Simulation summary

When WRuNi2 (P4/mmm) is calculated with HSE06, the conventional cell volume (Z = 1) is 49.40 Å³ and the volume per atom is 12.35 Å³.
We ran HSE06 on RbZn2(BO3)Cl2 (R32, #155) and found that its conventional cell volume (hexagonal axes) is 596.4 Å³ and its number of formula units Z is 3.
When SrIn2SnO6 (R3, #146) is calculated with PBEsol, the conventional cell volume (hexagonal axes) is 406.8 Å³ and the number of atoms in the cell is 30.
We ran r2SCAN on La2Co3PtAs4 (P-4m2, #115) and found that its conventional cell volume is 174.2 Å³, its number of atoms in the cell is 10 and its volume per atom is 17.42 Å³.
We ran PBEsol on ZrTi4N5 (I4/m, #87) and found that its conventional cell volume is 197.0 Å³ and its number of formula units Z is 2.
When Cu5InSb (P4/mmm, #123) is calculated with WC, the conventional cell volume is 108.4 Å³ and the number of formula units Z is 1.
We ran r2SCAN on arsenopyrite-type RuSbTe (P21/c) and found that its conventional cell volume (Z = 4) is 267.7 Å³.
We ran HSE06 on Pt2Ni2CuRu3 (Fmmm) and found that its conventional cell volume is 414.5 Å³ and its number of formula units Z is 4.